{"compound": "Li2Pt", "space_group": "P6/mmm, hexagonal", "method": "DFT-r2SCAN", "net moment per formula unit [μB]": 0.00}
{"compound": "Pt2AgH", "space_group": "P3m1, trigonal", "method": "DFT-r2SCAN", "net moment per formula unit [μB]": 0.00}
{"compound": "CuZnSc2GaO6", "space_group": "P2/m, monoclinic", "method": "DFT-r2SCAN", "net moment per formula unit [μB]": 0.00}
{"compound": "L10 IrMn", "space_group": "P4/mmm", "method": "PBEsol+SOC", "net moment per formula unit [μB]": 0.00}